We ran r²SCAN+U on orthorhombic La3O6V in #36 and found that its linear pressure coefficient of Eg is -9.2 meV/GPa, its calculated band gap volume deformation potential is 1.09 eV, its calculated derivative of the smallest direct gap with respect to ln V is 1.09 eV, its logarithmic derivative of the magnetic moment with respect to volume is 0.06 and its bulk modulus of elasticity is 119 GPa.